When tetragonal IrRh (space group P4/mmm, No. 123) is calculated with PET-OMAD-S (machine-learned potential), the coefficient of linear expansion at room temperature averaged over the three principal axes is 6.493 10⁻⁶/K, the Grüneisen parameter at room temperature is 2.284, the Cp at room temperature is 47.90 J/(mol K) and the entropy at 298.15 K is 64.26 J/(mol K).
We ran PBEsol on HfNb3C4 (space group Pm-3m) and found that its coefficient of linear expansion at room temperature averaged over the three principal axes is 5.412 10⁻⁶/K, its Grüneisen parameter at room temperature is 1.818, its Cp at room temperature is 149.52 J/(mol K) and its entropy at 298.15 K is 139.36 J/(mol K).